Computed values

Crystal & Space group & Theory & E$_{f}$ [eV per atom] \\
\hline
La$_{3}$MgO & Pm$\bar{3}$m & r2SCAN & -1.3 \\